MnGdB$_4$ (Pbam), 155Gd Mössbauer resonance by r2SCAN => Gd isomer shift relative to the SmPd$_3$ source 0.48 mm/s, eQV_zz(Gd) -1.74 mm/s, electric field gradient (EFG) V$_{zz}$ at gadolinium nuclei -3.95 ×10²¹ V/m², EFG asymmetry (Gd) 0.51